First-principles data

| formula | symmetry | system | theory | result |
|---|---|---|---|---|
| F6Rb2Th | P-62m | La-for-Th substitution | r²SCAN with HSE06 band edges | donor level (0/+) below Ec 8.29 eV; acceptor level (-/0) above Ev 1.43 eV; acceptor level (-/0) below Ec 7.30 eV |
| S3Zr | P21/m | N-for-S substitution, site 2e at 0.63 0.25 0.83 | r²SCAN+rVV10 with HSE06 band edges | double donor level (+/2+) below Ec 1.87 eV; donor level (0/+) above Ev 0.59 eV; donor level (0/+) below Ec 1.40 eV; acceptor level (-/0) above Ev 1.25 eV; acceptor level (-/0) below Ec 0.73 eV |